{"formula": "CaO₆TeTi", "sg": "P312", "case": "titanium-on-tellurium antisite", "xc": "r²SCAN with HSE06 band edges", "remark": "further charges may be stable", "emission width at 300 K (electron capture at charge -1) [eV]": 0.68}
{"formula": "SiTe₂", "sg": "P2₁/c", "xc": "HSE06+SOC", "undoped Seebeck coefficient with scattering by density of states (600 K) [μV/K]": 114, "undoped Seebeck coefficient with scattering by density of states (900 K) [μV/K]": -88}
{"formula": "AgSnSb2Te4", "sg": "P2/m", "case": "119Sn Mössbauer spectrum", "xc": "r²SCAN+rVV10", "isomer shift against CaSnO3 or SnO2 (Sn) [mm/s]": 3.10, "quadrupole splitting (Sn) [mm/s]": -0.09}
{"formula": "Sn₃TaTi₁₂", "sg": "Pmmm", "xc": "r²SCAN", "plasma frequency [eV]": 2.01, "rms Fermi velocity [×10⁵ m/s]": 1.71, "resistivity times mean free path [×10⁻¹⁶ Ω m²]": 23.1, "lowest plasma frequency [eV]": 1.65, "highest plasma frequency [eV]": 2.37, "resistivity times mean free path along best axis [×10⁻¹⁶ Ω m²]": 17.6}
{"formula": "CdNaPS₄", "sg": "I4̄", "xc": "r²SCAN+rVV10 shifted to the HSE06 gap", "refractive index at 589 nm (across c)": 2.16, "refractive index at 589 nm (along c)": 2.06}
{"formula": "CsRbY2O4", "sg": "P-6m2", "xc": "PBEsol", "lowest optical phonon at the zone centre (negative if imaginary) [cm⁻¹]": 48.04, "mean electronic relative permittivity": 4.004, "long-wavelength refractive index (mean over directions)": 2.001, "birefringence (extraordinary less ordinary index)": -0.074}
{"formula": "Br₃GaLi", "sg": "P2₁/m", "xc": "r²SCAN and r²SCAN+rVV10", "static dielectric constant": 8.6}
{"formula": "SrMgSi", "sg": "Pnma", "xc": "r²SCAN+SOC", "remark": "The undoped crystal's own electrons and holes change the coefficient by 10 μV/K or more up to 10¹⁸ per cm³ at 300 K, up to 10¹⁹ at 600 K and up to 10²⁰ at 900 K, and the second set's often at heavier doping and lower temperature too. Those values, of which some even have their sign reversed, hang on the gap, and on giving electrons and holes the same relaxation time. r2SCAN usually makes a gap too narrow. HSE06 gives these bands a gap of 0.35 eV", "undoped Seebeck coefficient (c, 300 K) [μV/K]": 162, "undoped Seebeck coefficient (c, 600 K) [μV/K]": 112, "undoped Seebeck coefficient (c, 900 K) [μV/K]": 88}
{"formula": "In₂LaMgPd₄", "sg": "R3̄m", "xc": "MACE-MPA-0 (machine-learned potential)", "volume [Å³ per atom]": 20.0}
{"formula": "AlV₂Zn", "sg": "P4/mmm", "xc": "r²SCAN", "colour CIELAB (L*)": 78, "colour CIELAB (a*)": 2, "colour CIELAB (b*)": -3, "colour CIELAB (C*)": 3}
{"formula": "C₁₇Si₁₅", "sg": "Pm", "xc": "r²SCAN", "theoretical band gap [eV]": 2.18}
{"formula": "Ge₂HfO₆", "sg": "C2/c", "case": "interstitial oxygen", "xc": "r²SCAN with HSE06 band edges", "remark": "further charges may be stable", "transition level above valence band (+2/+1) [eV]": 1.48, "transition level below conduction band (+2/+1) [eV]": 4.49, "transition level above valence band (+1/0) [eV]": 1.55, "transition level below conduction band (+1/0) [eV]": 4.41, "transition level above valence band (0/-2) [eV]": 3.23, "transition level below conduction band (0/-2) [eV]": 2.73}